Simulation summary

compound & space group & theory & remark & magnetic moment [μB per formula unit] \\
\hline
CsTiI3 & P63/mmc & HSE06 hybrid DFT & other calculations of this phase find no net moment & 2.0 \\
LiSr$_{4}$SbS$_{3}$ & No. 194 & r2SCAN+rVV10 & - & 0.00 \\